Calculated properties

S8O [Pca21]; MACE-MPA-0+D3(BJ) (machine-learned potential); unit cell volume (Z = 4): 887.9 Å³
tetragonal MnBa2Se2F2 [P-4m2]; DFT (r2SCAN); unit cell volume: 168.7 Å³; number of atoms in the cell: 7; volume per atom: 24.10 Å³
monoclinic Ru2O2I3Br [C2]; r²SCAN+rVV10; unit cell volume (16 atoms): 376.3 Å³; volume per atom: 23.52 Å³
hexagonal FeCo [P-6m2]; EAM (force field); unit cell volume (Z = 1): 22.52 Å³; volume per atom: 11.26 Å³